Calculated properties

Compound, Space group, System, Method, Result
Sc6Ni2Ag, "Immm, orthorhombic", -, r²SCAN, convex hull distance ΔE_hull 29 meV/atom; E_coh per atom 4.32 eV per atom; electronic DOS g(E_F) 1.09 per eV per atom; γ_band 23.13 mJ/(mol K²); crystallographic density D_x 4.60 g/cm³
La8Ge5S, I-4, element: S, "r2SCAN, harmonic", "ω_upper/ω_lower of the lowest phonon gap (r2SCAN, 1 if none) 1.18; vibrational zero-point energy at the r²SCAN level 19.9 meV/atom; vibrational entropy S_vib at 298 K (r2SCAN) 615 J/(mol K); average vibrational frequency of S (r2SCAN) 160 cm^-1; mean force constant of S (r2SCAN) 55 N/m; RMS displacement of S along one axis at 0 K (r2SCAN) 0.0643 Å"
SnGe2Si, "I-42d, tetragonal", -, "r2SCAN, harmonic", "vibrational entropy S_vib at 298 K (r2SCAN) 123.6 J/(mol K); highest optical phonon frequency at the Gamma point calculated with r2SCAN without LO/TO splitting 391 cm^-1; max. imag. phonon freq. (r2SCAN, listed as negative, 0 if none) 0 cm^-1; lowest optical phonon frequency ω_opt(Γ) in r2SCAN (< 0 if imaginary) 72 cm^-1; phonon DOS centroid (r2SCAN) 206 cm^-1; vibrational zero-point energy at the r²SCAN level 38.3 meV/atom"
Ca2(CN2)F2, "P-3m1, trigonal", -, r²SCAN, phonon entropy at 50 K 5.6 J/(mol K); phonon entropy at 100 K 29.4 J/(mol K); phonon entropy at 200 K 88.9 J/(mol K); phonon entropy at 298 K 137.9 J/(mol K); phonon entropy at 600 K 239.4 J/(mol K); phonon entropy at 1000 K 322.0 J/(mol K)
V5W6Mo, Immm, -, r²SCAN, convex hull distance ΔE_hull 12 meV/atom; E_coh per atom 6.49 eV per atom; electronic DOS g(E_F) 0.57 per eV per atom; γ_band 16.2 mJ/(mol K²); crystallographic density D_x 13.74 g/cm³; ΔH_f (incl. SOC) -0.078 eV per atom
SrNi4Au8, "I4/mmm, tetragonal", -, r²SCAN, convex hull distance ΔE_hull 72 meV/atom; E_coh per atom 3.83 eV per atom; electronic DOS g(E_F) 0.55 per eV per atom; γ_band 16.9 mJ/(mol K²); crystallographic density D_x 14.54 g/cm³; ΔH_f (incl. SOC) -0.159 eV per atom
LaAg3, P63/mmc, -, r²SCAN, convex hull distance ΔE_hull 76 meV/atom; E_coh per atom 3.33 eV per atom; electronic DOS g(E_F) 0.56 per eV per atom; γ_band 5.28 mJ/(mol K²); crystallographic density D_x 8.26 g/cm³
MgSc3Zr2N6, "C2/m, monoclinic", -, r²SCAN, convex hull distance ΔE_hull 13 meV/atom; E_coh per atom 6.46 eV per atom; electronic DOS g(E_F) 0.13 per eV per atom; γ_band 3.7 mJ/(mol K²); crystallographic density D_x 5.13 g/cm³